{"compound": "amorphous SiAlON (32.5 at.% Si, 3.6 at.% Al, 51.1 at.% O and 12.8 at.% N)", "method": "r2SCAN+rVV10", "remark": "a learned potential made the glass", "amorphous limit of thermal conductivity (Cahill–Pohl) at 300 K [W m⁻¹ K⁻¹]": 1.3, "Cahill-Pohl minimum thermal conductivity at high temperature [W m⁻¹ K⁻¹]": 1.6, "longitudinal sound velocity vl [km s⁻¹]": 7.16, "transverse elastic wave velocity [km s⁻¹]": 4.21}
{"compound": "amorphous As29In17Se54", "method": "r2SCAN+rVV10", "remark": "a learned potential made the glass; its conductivities tend to be high", "amorphous limit of thermal conductivity (Cahill–Pohl) at 300 K [W m⁻¹ K⁻¹]": 0.31, "Cahill-Pohl minimum thermal conductivity at high temperature [W m⁻¹ K⁻¹]": 0.31, "longitudinal sound velocity vl [km s⁻¹]": 2.49, "transverse elastic wave velocity [km s⁻¹]": 1.35}
{"compound": "amorphous Ge33S37Se30", "method": "r2SCAN+rVV10", "remark": "a learned potential made the glass; its conductivities tend to be high", "amorphous limit of thermal conductivity (Cahill–Pohl) at 300 K [W m⁻¹ K⁻¹]": 0.30, "Cahill-Pohl minimum thermal conductivity at high temperature [W m⁻¹ K⁻¹]": 0.31, "longitudinal sound velocity vl [km s⁻¹]": 2.46, "transverse elastic wave velocity [km s⁻¹]": 1.39}
{"compound": "amorphous Ga/In-doped ZnO (13 cation % Ga and 8 cation % In)", "method": "r2SCAN+rVV10", "remark": "a learned potential made the glass", "amorphous limit of thermal conductivity (Cahill–Pohl) at 300 K [W m⁻¹ K⁻¹]": 0.92, "Cahill-Pohl minimum thermal conductivity at high temperature [W m⁻¹ K⁻¹]": 1.0, "longitudinal sound velocity vl [km s⁻¹]": 5.08, "transverse elastic wave velocity [km s⁻¹]": 2.44}